Calculated properties

Bi substituting for Hf (next to 3 N) in Hf3Zr3CN3 [Cm] (1 in 9) was studied in r2SCAN, where its substitution energy equals 2.32 eV.
Mo substituting for Ta in Zr2TaWC4 [P2/m] (1 in 4) was studied in r²SCAN+SOC (remark: doubtful: it includes the strain energy of another functional's geometry), where its substitution energy equals 1.58 eV.